Calculated properties

Calculations on Ba3AgAu2 (Cmmm) with r²SCAN yield a Ba 5p orbital occupancy per atom of 6.0, a normalized first moment of the occupied Ba 5p projected density of states about EF of -14.36 eV, an Ag 4d orbital occupancy per atom of 9.9, a normalized first moment of the occupied Ag 4d projected density of states about EF of -4.97 eV, an Au 5d orbital occupancy per atom of 9.9 and a normalized first moment of the occupied Au 5d projected density of states about EF of -4.55 eV.
Calculations on Ru5V2ZrB2 (P4/mbm, tetragonal) with r²SCAN yield a Zr 4d orbital occupancy per atom of 3.1, a normalized first moment of the occupied Zr 4d projected density of states about EF of -2.87 eV, a V 3d orbital occupancy per atom of 3.7, a normalized first moment of the occupied V 3d projected density of states about EF of -1.81 eV, a Ru 4d orbital occupancy per atom of 7.3 and a normalized first moment of the occupied Ru 4d projected density of states about EF of -2.88 eV.
Calculations on Al2Y4La (R-3m, rhombohedral) with r²SCAN yield an Al 3p orbital occupancy per atom of 2.3 and a normalized first moment of the occupied Al 3p projected density of states about EF of -1.60 eV.
Calculations on PuPa2Rb2Te6 (C2/m, monoclinic) with r²SCAN+rVV10 yield a Pu 5f orbital occupancy per atom of 5.6, a normalized first moment of the occupied Pu 5f projected density of states about EF of -0.79 eV, a Te 5s orbital occupancy per atom of 1.7, a normalized first moment of the occupied Te 5s projected density of states about EF of -11.38 eV, a Te 5p orbital occupancy per atom of 4.5 and a normalized first moment of the occupied Te 5p projected density of states about EF of -3.02 eV.
Calculations on Al2Ga2Co3 (R-3m, rhombohedral) with r²SCAN yield an Al 3p orbital occupancy per atom of 2.2 and a normalized first moment of the occupied Al 3p projected density of states about EF of -4.30 eV.
With r²SCAN, we obtain for Co5Fe (P-1, triclinic) a Fe 3d orbital occupancy per atom of 6.7, a normalized first moment of the occupied Fe 3d projected density of states about EF of -3.19 eV, a Co 3d orbital occupancy per atom of 7.7 and a normalized first moment of the occupied Co 3d projected density of states about EF of -3.25 eV.
With r²SCAN, we obtain for AuPd3Y4 (Pmm2, orthorhombic) an Y 4d orbital occupancy per atom of 1.9, a normalized first moment of the occupied Y 4d projected density of states about EF of -2.19 eV, a Pd 4d orbital occupancy per atom of 9.3, a normalized first moment of the occupied Pd 4d projected density of states about EF of -3.35 eV, an Au 5d orbital occupancy per atom of 9.5 and a normalized first moment of the occupied Au 5d projected density of states about EF of -5.37 eV.
Calculations on C16H15NO2S (P-1, triclinic) with r²SCAN+rVV10 yield a N 2p orbital occupancy per atom of 3.6, a mean energy of the filled nitrogen 2p states measured from the valence band edge of -3.44 eV, a S 3p orbital occupancy per atom of 3.5 and a mean energy of the filled sulfur 3p states measured from the valence band edge of -3.35 eV.
Calculations on Sn2Ru2La3 (Immm, orthorhombic) with r²SCAN yield a La 5d orbital occupancy per atom of 2.0, a normalized first moment of the occupied La 5d projected density of states about EF of -1.90 eV, a La 4f orbital occupancy per atom of 0.2, a normalized first moment of the occupied La 4f projected density of states about EF of -1.35 eV, a Ru 4d orbital occupancy per atom of 7.3 and a normalized first moment of the occupied Ru 4d projected density of states about EF of -2.26 eV.
With r²SCAN, we obtain for Ga3NbSc2 (Cmmm, orthorhombic) a Sc 3d orbital occupancy per atom of 1.9, a normalized first moment of the occupied Sc 3d projected density of states about EF of -1.87 eV, a Nb 4d orbital occupancy per atom of 4.4, a normalized first moment of the occupied Nb 4d projected density of states about EF of -1.93 eV, a Ga 4s orbital occupancy per atom of 1.1 and a normalized first moment of the occupied Ga 4s projected density of states about EF of -6.81 eV.
With r²SCAN, we obtain for Sn2PdNiBa (I-4m2, tetragonal) a Sn 5s orbital occupancy per atom of 1.6, a normalized first moment of the occupied Sn 5s projected density of states about EF of -7.45 eV, a Sn 5p orbital occupancy per atom of 3.1 and a normalized first moment of the occupied Sn 5p projected density of states about EF of -2.55 eV.
Calculations on Ga5In2 (C2/m, monoclinic) with r²SCAN yield an In 5s orbital occupancy per atom of 1.2, a normalized first moment of the occupied In 5s projected density of states about EF of -4.49 eV, an In 5p orbital occupancy per atom of 1.5, a normalized first moment of the occupied In 5p projected density of states about EF of -3.82 eV, a Ga 4s orbital occupancy per atom of 1.1 and a normalized first moment of the occupied Ga 4s projected density of states about EF of -6.11 eV.
Calculations on CrMnFeGa (I-4m2) with r²SCAN yield a Cr 3d orbital occupancy per atom of 5.0, a normalized first moment of the occupied Cr 3d projected density of states about EF of -2.47 eV, a Mn 3d orbital occupancy per atom of 5.7, a normalized first moment of the occupied Mn 3d projected density of states about EF of -2.90 eV, a Fe 3d orbital occupancy per atom of 6.8 and a normalized first moment of the occupied Fe 3d projected density of states about EF of -2.75 eV.
Calculations on SnAlEu (P6_3/mmc, hexagonal) with r²SCAN yield a Sn 5s orbital occupancy per atom of 1.2, a normalized first moment of the occupied Sn 5s projected density of states about EF of -7.97 eV, a Sn 5p orbital occupancy per atom of 2.9 and a normalized first moment of the occupied Sn 5p projected density of states about EF of -2.65 eV.
Calculations on ZnNdCsTe3 (Cmcm, orthorhombic) with r²SCAN+rVV10 yield a Cs 5p orbital occupancy per atom of 6.0, a mean energy of the filled cesium 5p states measured from the valence band edge of -8.43 eV, a Nd 5d orbital occupancy per atom of 2.0, a Zn 3d orbital occupancy per atom of 10, a mean energy of the filled zinc 3d states measured from the valence band edge of -6.86 eV and a Te 5s orbital occupancy per atom of 1.8.
With r²SCAN+U, we obtain for NaVAsO7C (P2_1, monoclinic) a V 3d orbital occupancy per atom of 2.9, a mean energy of the filled vanadium 3d states measured from the valence band edge of -3.12 eV, a C 2p orbital occupancy per atom of 1.4, a mean energy of the filled carbon 2p states measured from the valence band edge of -5.98 eV, an As 4s orbital occupancy per atom of 0.5 and a mean energy of the filled arsenic 4s states measured from the valence band edge of -9.57 eV.
With r²SCAN+rVV10, we obtain for Ca6In2NS (Fm-3m) an In 5s orbital occupancy per atom of 1.7, a mean energy of the filled indium 5s states measured from the valence band edge of -4.84 eV, an In 5p orbital occupancy per atom of 3.3, a mean energy of the filled indium 5p states measured from the valence band edge of -0.70 eV, a N 2p orbital occupancy per atom of 4.9 and a mean energy of the filled nitrogen 2p states measured from the valence band edge of -2.33 eV.
With r²SCAN, we obtain for La2Pd4Pt2Si (I4/mmm) a La 5d orbital occupancy per atom of 2.0, a normalized first moment of the occupied La 5d projected density of states about EF of -3.50 eV, a La 4f orbital occupancy per atom of 0.2, a normalized first moment of the occupied La 4f projected density of states about EF of -2.89 eV, a Pd 4d orbital occupancy per atom of 9.3 and a normalized first moment of the occupied Pd 4d projected density of states about EF of -3.34 eV.
With r²SCAN+rVV10, we obtain for ZrU2Rb2Se6 (C2/m, monoclinic) a Rb 4p orbital occupancy per atom of 6.0, a normalized first moment of the occupied Rb 4p projected density of states about EF of -12.30 eV, a U 6d orbital occupancy per atom of 2.1, a U 5f orbital occupancy per atom of 3.1, a normalized first moment of the occupied U 5f projected density of states about EF of -0.68 eV and a Zr 4d orbital occupancy per atom of 2.6.
Calculations on Mg23Pr6C (Fm-3m, cubic) with r²SCAN yield a Pr 5d orbital occupancy per atom of 2.7, a normalized first moment of the occupied Pr 5d projected density of states about EF of -1.23 eV, a C 2p orbital occupancy per atom of 3.2 and a normalized first moment of the occupied C 2p projected density of states about EF of -1.81 eV.
With r²SCAN, we obtain for PtRh3Y2Ge4 (P-4m2, tetragonal) an Y 4d orbital occupancy per atom of 2.0, a normalized first moment of the occupied Y 4d projected density of states about EF of -2.64 eV, a Rh 4d orbital occupancy per atom of 8.4, a normalized first moment of the occupied Rh 4d projected density of states about EF of -2.96 eV, a Pt 5d orbital occupancy per atom of 8.9 and a normalized first moment of the occupied Pt 5d projected density of states about EF of -4.16 eV.
With r²SCAN, we obtain for InAu8Ag3 (P2/m, monoclinic) an Ag 4d orbital occupancy per atom of 9.9, a normalized first moment of the occupied Ag 4d projected density of states about EF of -4.69 eV, an Au 5d orbital occupancy per atom of 9.8, a normalized first moment of the occupied Au 5d projected density of states about EF of -4.43 eV, an In 5s orbital occupancy per atom of 1.4 and a normalized first moment of the occupied In 5s projected density of states about EF of -6.22 eV.
With r²SCAN+U, we obtain for Al4CoB2O10 (P2_1/c, monoclinic) a Co 3d orbital occupancy per atom of 7.2, a mean energy of the filled cobalt 3d states measured from the valence band edge of -2.32 eV, an Al 3p orbital occupancy per atom of 0.7, a mean energy of the filled aluminum 3p states measured from the valence band edge of -4.86 eV, a B 2p orbital occupancy per atom of 1.0 and a mean energy of the filled boron 2p states measured from the valence band edge of -6.22 eV.
Calculations on NpNa2RbI6 (R3, rhombohedral) with r²SCAN+U yield a Rb 4p orbital occupancy per atom of 6.0, a mean energy of the filled rubidium 4p states measured from the valence band edge of -10.31 eV, a Np 6d orbital occupancy per atom of 1.8, a Np 5f orbital occupancy per atom of 4.2, a mean energy of the filled neptunium 5f states measured from the valence band edge of -0.50 eV and an I 5p orbital occupancy per atom of 5.5.